Calculated properties

- Na$_{7}$CsS$_{20}$ [Pm, No. 6]: hybrid DFT (HSE06) total spin moment per formula unit 0.00 μB
- TlGe2I5 [I4/mcm]: DFT (r2SCAN) net magnetic moment 0.00 μB per formula unit
- SnLuCa$_{2}$N [P4/mmm, No. 123]: r²SCAN+rVV10 total magnetic moment 0.00 μB per formula unit
- Ni$_{2}$Nd$_{3}$SrO$_{8}$ [Amm2, No. 38]: r²SCAN+U (remark: 4f moments left out; the magnetic order is undecided) total magnetic moment per formula unit 0.00 μB